{"formula": "VRuGa", "sg": "P6_3/mmc, no. 194", "xc": "PBEsol", "cell volume V [Å³]": 80.35, "number of atoms in the cell": 6}